With DFT-r2SCAN, we obtain for the (100) dialuminum trisulfide surface (Cc) a γ$_{surf}$ of 0.56 J/m2.